Simulation summary

When C10H22Cl4Cu2N2 in P2_1/c is calculated with r2SCAN+rVV10, the energy above hull is 69 meV/atom, the cohesive energy is 4.11 eV/atom and the density is 1.92 g/cm³.

When LaTi2Co2 in I4/mmm is calculated with r2SCAN, the mean interband ε2 from 800 to 2500 nm is 36.